Computed values

1. amorphous 43.1Al$_2$O$_3$-46.2SiO$_2$-10.8La$_2$O$_3$ (mol%): r2SCAN+rVV10 (remark: a learned potential made the glass) constant-volume specific heat (harmonic approximation, 100 K) 0.217 J g⁻¹ K⁻¹, constant-volume specific heat (harmonic approximation, 150 K) 0.346 J g⁻¹ K⁻¹, constant-volume specific heat (harmonic approximation, 200 K) 0.457 J g⁻¹ K⁻¹, constant-volume specific heat (harmonic approximation, 250 K) 0.547 J g⁻¹ K⁻¹, constant-volume specific heat (harmonic approximation, 300 K) 0.620 J g⁻¹ K⁻¹, constant-volume specific heat (harmonic approximation, 400 K) 0.723 J g⁻¹ K⁻¹
2. amorphous C$_{67}$H$_{33}$ (2.654 g/cc): r2SCAN+rVV10 (remark: a learned potential made the glass; the glass is under strong stress) constant-volume specific heat (harmonic approximation, 500 K) 1.44 J g⁻¹ K⁻¹, constant-volume specific heat (harmonic approximation, 600 K) 1.69 J g⁻¹ K⁻¹
3. amorphous 35.1Al$_2$O$_3$-64.9HfO$_2$ (mol%): r2SCAN+rVV10 (remark: a learned potential made the glass) constant-volume specific heat (harmonic approximation, 100 K) 0.134 J g⁻¹ K⁻¹, constant-volume specific heat (harmonic approximation, 150 K) 0.214 J g⁻¹ K⁻¹, constant-volume specific heat (harmonic approximation, 200 K) 0.282 J g⁻¹ K⁻¹, constant-volume specific heat (harmonic approximation, 250 K) 0.335 J g⁻¹ K⁻¹, constant-volume specific heat (harmonic approximation, 300 K) 0.376 J g⁻¹ K⁻¹, constant-volume specific heat (harmonic approximation, 400 K) 0.431 J g⁻¹ K⁻¹
4. amorphous Ge$_{47}$Se$_{28}$Te$_{25}$: r2SCAN+rVV10 (remark: a learned potential made the glass) constant-volume specific heat (harmonic approximation, 500 K) 0.279 J g⁻¹ K⁻¹, constant-volume specific heat (harmonic approximation, 600 K) 0.280 J g⁻¹ K⁻¹
5. amorphous Sb22As18Se60: r2SCAN+rVV10 (remark: a learned potential made the glass) constant-volume specific heat (harmonic approximation, 500 K) 0.280 J g⁻¹ K⁻¹, constant-volume specific heat (harmonic approximation, 600 K) 0.282 J g⁻¹ K⁻¹
6. Ca$_{70}$Mg$_{30}$ glass: DFT (r2SCAN) (remark: a learned potential made the glass) constant-volume specific heat (harmonic approximation, 500 K) 0.697 J g⁻¹ K⁻¹, constant-volume specific heat (harmonic approximation, 600 K) 0.699 J g⁻¹ K⁻¹
7. amorphous Ta52Ba19Ti17W12 oxide: r2SCAN+rVV10 (remark: a learned potential made the glass) constant-volume specific heat (harmonic approximation, 500 K) 0.378 J g⁻¹ K⁻¹, constant-volume specific heat (harmonic approximation, 600 K) 0.392 J g⁻¹ K⁻¹
8. amorphous 46.7HfO$_2$-16.7La$_2$O$_3$-16.7Y$_2$O$_3$-20TiO$_2$ (mol%): r2SCAN+rVV10 (remark: a learned potential made the glass) constant-volume specific heat (harmonic approximation, 100 K) 0.153 J g⁻¹ K⁻¹, constant-volume specific heat (harmonic approximation, 150 K) 0.226 J g⁻¹ K⁻¹, constant-volume specific heat (harmonic approximation, 200 K) 0.281 J g⁻¹ K⁻¹, constant-volume specific heat (harmonic approximation, 250 K) 0.321 J g⁻¹ K⁻¹, constant-volume specific heat (harmonic approximation, 300 K) 0.349 J g⁻¹ K⁻¹, constant-volume specific heat (harmonic approximation, 400 K) 0.384 J g⁻¹ K⁻¹